DFT results

optB88-vdW run on Sr₂TeI₂ (#166) (remark: without LO-TO splitting) finished: highest Γ-point phonon frequency = 152 cm⁻¹
r²SCAN run on Y₃Sc (#194) finished: volume-normalised absorption cross-section of a small spherical particle in water over 400–700 nm = 18 μm²/μm³, volume-normalised absorption cross-section of a small spherical particle in water over 700–1350 nm = 6.1 μm²/μm³